First-principles data

1. tetragonal BaPdPb3 [I4mm, No. 107]: PET-OMat-S (machine-learned potential) conventional cell volume 310.2 Å³, number of formula units Z 2, volume per atom 31.02 Å³
2. ScCoTe [F-43m]: SevenNet-0 (machine-learned potential) conventional cell volume (12 atoms) 223.6 Å³